{"formula": "Gd4HfN5", "sg": "R-3m, No. 166", "xc": "r²SCAN", "remark": "the magnetic order is undecided", "magnetic moment [μB per atom]": 0.00}
{"formula": "LaCu2O4", "sg": "C2/c, No. 15", "xc": "r²SCAN", "shear modulus [GPa]": 51.8, "Young's modulus [GPa]": 140, "Poisson ratio": 0.35, "density [g/cm³]": 6.51, "hydrostatic bulk modulus [GPa]": 152, "universal anisotropy index": 1.4}
{"formula": "Y5SbAs4", "sg": "I4/m, No. 87", "xc": "r2SCAN+rVV10", "band centre from the Fermi level (filled shells, As 4s) [eV]": -10.39, "electrons per atom (filled shells, As 4p)": 4.0, "band centre from the Fermi level (filled shells, As 4p) [eV]": -2.32}
{"formula": "LiScO2 (lithium scandate)", "sg": "I4_1/amd, No. 141", "case": "Sc_{i}", "xc": "r2SCAN with HSE06 band edges", "remark": "further charges may be stable", "unpaired electrons (charge +3)": 0.00, "unpaired electrons (charge +2)": 1, "unpaired electrons (charge +1)": 2, "unpaired electrons (charge 0)": 3}
{"formula": "TiSi3O8", "sg": "P2/m, No. 10", "xc": "GW (G₀W₀@PBE)", "calculated smallest direct gap [eV]": 3.320}
{"formula": "RbSb2Se4", "sg": "P-1, No. 2", "case": "negative charge carriers (e⁻)", "xc": "r2SCAN + spin-orbit coupling", "remark": "The undoped crystal's own electrons and holes change the coefficient by 10 μV/K or more up to 10¹⁸ per cm³ at 900 K, and the second set's often at heavier doping and lower temperature too. Those values hang on the gap, and on giving electrons and holes the same relaxation time. r2SCAN usually makes a gap too narrow. HSE06 gives these bands a gap of 1.56 eV", "Seebeck coefficient at 900 K (doping 1e+18 per cm³) [μV/K]": -676, "Seebeck coefficient at 900 K (doping 1e+19 per cm³) [μV/K]": -499, "Seebeck coefficient at 900 K (doping 1e+20 per cm³) [μV/K]": -304, "Seebeck coefficient at 900 K (doping 1e+21 per cm³) [μV/K]": -128}
{"formula": "anti-CdI2-type tantalum hemicarbide", "case": "biaxially strained by -4.5% in the (10-10) plane, cell otherwise fixed", "experiment": "unstrained Ta2C (P-3m1): band gap 0 eV (a metal, no gap)", "xc": "r²SCAN", "calculated band gap [eV]": 0.00}
{"formula": "Y2Pt4InSi3", "sg": "P-4m2, No. 115", "xc": "r²SCAN", "remark": "metallic, and in good metals electrons carry most of the heat", "bulk over shear modulus": 4.18, "longitudinal sound speed [km/s]": 4.34, "transverse sound speed [km/s]": 1.85, "mean sound speed [km/s]": 2.09, "Debye temperature [K]": 237, "minimum lattice thermal conductivity [W/(m K)]": 0.65}
{"formula": "La3Ni8Rh", "sg": "R-3m", "xc": "r2SCAN + spin-orbit coupling", "orbital moments (spins along c, Rh) [μB]": 0.004, "orbital moments (spins along a, Rh) [μB]": 0.001}
{"formula": "InPSeS3", "sg": "P1, No. 1", "case": "negative charge carriers (e⁻)", "xc": "r2SCAN + spin-orbit coupling", "highest power factor over relaxation time (300 K) [×10¹⁰ W/(m K² s)]": 10, "highest power factor over relaxation time (600 K) [×10¹⁰ W/(m K² s)]": 27, "highest power factor over relaxation time (900 K) [×10¹⁰ W/(m K² s)]": 38}
{"formula": "Y2HgMn4Te4O24", "sg": "P2_1/m, No. 11", "xc": "r2SCAN+U", "formation energy [eV per atom]": -1.77}
{"formula": "FeAuI4", "sg": "I-4", "xc": "r2SCAN+U+rVV10", "electron effective mass [electron masses]": 5.50}